First-principles data

| Compound | Symmetry | Method | Tc (anisotropic Eliashberg, r2SCAN) [K] |
|---|---|---|---|
| tungsten nickel boride WNiB2 | Amm2 | anisotropic Eliashberg theory in r2SCAN | 5.9 |
| Sr2Ag3Al | Cm | anisotropic Eliashberg theory in r2SCAN | 0.2 |